Calculated properties

- L21 PrCu2In: r2SCAN meta-GGA unit cell volume (16 atoms) 311.2 Å³
- magnesium tin nitride (MgSnN$_2$) (No. 160): DFT (PBE) unit cell volume (hexagonal axes, 12 atoms) 174.0 Å³, volume per atom 14.50 Å³
- CuFeRh2O5 (P63/mmc): r2SCAN+U unit cell volume 203.9 Å³, number of formula units Z 2
- C$_3$Hf$_2$Zr (No. 164): optB88-vdW unit cell volume (Z = 1) 76.36 Å³